First-principles data

Within DFT (LDA), Li₂BiCl₅ (I4/m) is found to have a unit-cell volume (Z = 2) of 362.5 Å³. Within DFT-HSE06, thortveitite-type Sc₂Ge₂O₇ (C2/m) is found to have a volume of the unit cell of 273.9 Å³ and a number of formula units Z of 2. Within DFT-r2SCAN, In₂Ga₃N₃Sb₂ (R3m) is found to have a unit-cell volume (hexagonal axes, Z = 3) of 562.3 Å³. Within DFT-PBEsol, Rb₃MnCl₅ (I4/mcm) is found to have a unit cell volume of 1084 Å³ and a number of formula units Z of 4. Within DFT-r2SCAN, ε-FeSi is found to have a volume of the conventional unit cell of 85.45 Å³ and a number of atoms in the cell of 8. BaLaI₄ (C2/c) was studied in DFT-r2SCAN, where its unit cell volume equals 1014 Å³ and its number of atoms in the cell equals 24. Within r2SCAN+rVV10, Y₈GeSb₃Te₄ (R3̄m) is found to have a conventional cell volume (hexagonal axes, 48 atoms) of 1384 Å³ and a volume per atom of 28.84 Å³. Tl₂PbRuF₈ (P2/m) was studied in DFT-r2SCAN, where its conventional cell volume (Z = 1) equals 213.0 Å³. Within DFT-PBEsol, YAlSe3 (R32) is found to have a volume of the conventional unit cell (hexagonal axes) of 725.4 Å³ and a number of formula units Z of 6. Be₃ZnO₄ (I4̄2m) was studied in DFT-PBEsol, where its volume of the conventional unit cell (Z = 2) equals 127.0 Å³. spinel Co₂TiO₄ (Fd3̄m) was studied in DFT (LDA) (remark: doubtful), where its conventional cell volume equals 523.5 Å³ and its number of formula units Z equals 8. Hf₂ZrPd₃Zn₆ (Imm2) was studied in HISS, where its unit cell volume equals 384.6 Å³ and its number of atoms in the cell equals 24.